compound, symmetry, theory, upper limit of the energy barrier to polarisation reversal [meV atom⁻¹], upper bound on the ideal switching field [MV/cm], energy of the nonpolar reference structure relative to the polar phase [meV atom⁻¹]
Y3Ge6N11, P4bm, r²SCAN, 345, 49.7, 345